## A15 Nb$_3$Sb
LAK results
unit cell volume (Z = 2): 155.3 Å³